Computed values

Task: estimate the r2SCAN+rVV10 result for Ba2CdSe3 in Pnma.
Answer: unit cell volume 745.0 Å³ and number of atoms in the cell 24